Within r²SCAN, monoclinic Si3C2 (space group Cm, monoclinic) is found to have a volume of the unit cell of 238.3 Å³ and a number of formula units Z of 4.

cubic V6FeIr (space group Pm-3, cubic) was studied in r2SCAN+rVV10, where its unit cell volume (Z = 1) equals 102.5 Å³ and its volume per atom equals 12.81 Å³.

orthorhombic CaNiSnGe2 (space group Fmm2, orthorhombic) was studied in SevenNet-l3i5 (machine-learned potential), where its conventional cell volume (20 atoms) equals 410.3 Å³.

Within MACE-MPA-0 (machine-learned potential), monoclinic ZrSi5N8 (space group Pm, monoclinic) is found to have a cell volume (14 atoms) of 162.6 Å³.

Within r²SCAN, monoclinic Cs2AgIn3Te6 (space group C2/c, monoclinic) is found to have a volume of the conventional unit cell of 3937 Å³ and a number of formula units Z of 8.

tetragonal Na2HgSnS4 (space group I-4, tetragonal) was studied in rev-vdW-DF2, where its cell volume V (Z = 2) equals 440.0 Å³.

hexagonal MoReS4 (space group P-6m2, hexagonal) was studied in LDA, where its unit cell volume (Z = 1) equals 99.40 Å³.

Within r2SCAN+U, Na4Cu3GaO8 (space group P2/m) is found to have a unit cell volume (Z = 1) of 174.6 Å³ and a volume per atom of 10.91 Å³.

Within SOGGA, rhombohedral B2NP (space group R3m, rhombohedral) is found to have a conventional cell volume (hexagonal axes, Z = 6) of 206.5 Å³ and a volume per atom of 8.605 Å³.

Within PBE+D3(BJ), monoclinic W3MoSe4TeS3 (space group Pm, monoclinic) is found to have a unit cell volume of 232.6 Å³ and a number of formula units Z of 1.

Sc2PBi (space group P63/mmc) was studied in HISS+SOC, where its conventional cell volume equals 179.6 Å³ and its number of formula units Z equals 2.

tetragonal Zr8Ru3Pd (space group P4/mmm, tetragonal) was studied in PET-OMat-S (machine-learned potential), where its volume of the unit cell equals 233.2 Å³ and its number of formula units Z equals 1.

monoclinic Rb2TeS2 (space group C2/c, monoclinic) was studied in r2SCAN+rVV10, where its unit cell volume equals 635.8 Å³, its number of formula units Z equals 4 and its volume per atom equals 31.79 Å³.

Within r²SCAN, orthorhombic Sc5Zr5Ga6 (space group Amm2, orthorhombic) is found to have a volume of the conventional unit cell (Z = 2) of 665.9 Å³ and a volume per atom of 20.81 Å³.

cubic NdB6 (neodymium hexaboride) (space group Pm-3m, cubic) was studied in RPBE, where its unit cell volume (Z = 1) equals 72.10 Å³ and its volume per atom equals 10.30 Å³.

Within r²SCAN, hexagonal BaCdCO3F2 (space group P6_3/m, hexagonal) is found to have a unit cell volume (16 atoms) of 213.7 Å³.

Within r2SCAN+rVV10, NaRaF3 (space group I4/mcm) is found to have a cell volume V of 312.6 Å³ and a number of formula units Z of 4.

monoclinic LiAl(NH2)4 (lithium tetraamidoaluminate) (space group P2_1/c, monoclinic) was studied in r2SCAN+rVV10, where its unit cell volume equals 469.8 Å³ and its number of atoms in the cell equals 56.

Within PBEsol, HfTa3Zn8 (space group P3m1) is found to have a conventional cell volume (12 atoms) of 176.7 Å³.

rhombohedral SrSiH6 (space group R-3m, rhombohedral) was studied in revM06, where its volume of the unit cell (hexagonal axes) equals 239.4 Å³ and its number of atoms in the cell equals 24.

monoclinic Na2LiCa6N3Se3 (space group C2/m, monoclinic) was studied in r²SCAN, where its unit cell volume equals 596.6 Å³, its number of atoms in the cell equals 30 and its volume per atom equals 19.89 Å³.

tetragonal CrAl3 (space group I4/mmm, tetragonal) was studied in r²SCAN (remark: not the ground state), where its unit cell volume (16 atoms) equals 235.4 Å³ and its volume per atom equals 14.71 Å³.

Within PBEsol, orthorhombic BiSbS3 (space group Pnma, orthorhombic) is found to have a cell volume V of 477.6 Å³ and a number of atoms in the cell of 20.

Within PET-MAD-S 1.6 (machine-learned potential), elpasolite (dipotassium sodium hexafluoroaluminate) is found to have a unit cell volume (Z = 4) of 527.7 Å³.